First-principles data

* Y₄Ni₄In [C2/m, monoclinic]: r2SCAN reflectance (450 nm) 54 %, reflectance (550 nm) 57 %, reflectance (633 nm) 60 %, reflectance (650 nm) 60 %
* TiNb5Rh6 [Immm]: r2SCAN reflectance (450 nm) 54 %, reflectance (550 nm) 56 %, reflectance (633 nm) 60 %, reflectance (650 nm) 60 %
* Ta₆NiAl₂ [P6̄2m, hexagonal]: r2SCAN reflectance (450 nm) 52 %, reflectance (550 nm) 55 %, reflectance (633 nm) 55 %, reflectance (650 nm) 55 %
* SrCaAgIn [F4̄3m, cubic]: r2SCAN reflectance (450 nm) 52 %, reflectance (550 nm) 47 %, reflectance (633 nm) 37 %, reflectance (650 nm) 39 %
* LaAuSi [Immm, orthorhombic]: r2SCAN reflectance (450 nm) 40 %, reflectance (550 nm) 45 %, reflectance (633 nm) 44 %, reflectance (650 nm) 45 %
* Mg₃Ir₄Si [I4/mmm, tetragonal]: r2SCAN reflectance (450 nm) 47 %, reflectance (550 nm) 50 %, reflectance (633 nm) 44 %, reflectance (650 nm) 43 %
* Ta₃Nb₄W₂ [C2/m, monoclinic]: r2SCAN reflectance (450 nm) 51 %, reflectance (550 nm) 53 %, reflectance (633 nm) 54 %, reflectance (650 nm) 54 %
* Sc₈Ge₃SeS₄ [R3̄m, rhombohedral]: r2SCAN reflectance (450 nm) 37 %, reflectance (550 nm) 42 %, reflectance (633 nm) 40 %, reflectance (650 nm) 40 %
* La2Pt4AlSi3 [P-4m2]: r2SCAN reflectance (450 nm) 43 %, reflectance (550 nm) 40 %, reflectance (633 nm) 49 %, reflectance (650 nm) 51 %
* Sr₂AuZn₄Al₃ [P4̄m2, tetragonal]: r2SCAN reflectance (450 nm) 52 %, reflectance (550 nm) 65 %, reflectance (633 nm) 65 %, reflectance (650 nm) 65 %
* ZrNiSb [Pnma, orthorhombic]: r2SCAN reflectance (450 nm) 45 %, reflectance (550 nm) 48 %, reflectance (633 nm) 48 %, reflectance (650 nm) 48 %
* Ti4Pd4Zn [I4/mmm]: r2SCAN reflectance (450 nm) 53 %, reflectance (550 nm) 52 %, reflectance (633 nm) 52 %, reflectance (650 nm) 52 %